We ran r2SCAN+SOC on Pt₆SnPb₅ in R32 and found that its conventional cell volume (hexagonal axes, 36 atoms) is 785.2 Å³.

We ran GGA-PBEsol on GdGaAl₂O₆ in Cm and found that its conventional cell volume (20 atoms) is 231.7 Å³.

When Mn3Se2S4 in Pbca is calculated with r²SCAN, the conventional cell volume (36 atoms) is 709.2 Å³.

When zinc metagermanate (ZnGeO₃) in C2/c is calculated with r²SCAN, the conventional cell volume is 447.2 Å³ and the number of formula units Z is 8.

When LaTa6Mo2C8 in P-1 is calculated with r²SCAN, the conventional cell volume (17 atoms) is 245.1 Å³.

When Ag₂P₂TeS₅ in Cm is calculated with GGA-PBE, the conventional cell volume (20 atoms) is 521.7 Å³.

We ran r²SCAN on CaB₂C₆ in P6/mmm and found that its conventional cell volume (Z = 1) is 103.2 Å³ and its volume per atom is 11.47 Å³.

We ran r²SCAN on HfMoC2 in P-4m2 and found that its conventional cell volume is 56.45 Å³ and its number of formula units Z is 1.